Computed values

* CaSc2Pd4Ge4 (Immm): DFT-r2SCAN imaginary part of the interband dielectric function at 0.5 eV 30, imaginary part of the interband dielectric function at 0.75 eV 21, imaginary part of the interband dielectric function at 1 eV 15, imaginary part of the interband dielectric function at 1.25 eV 20, imaginary part of the interband dielectric function at 1.5 eV 22, imaginary part of the interband dielectric function at 2 eV 18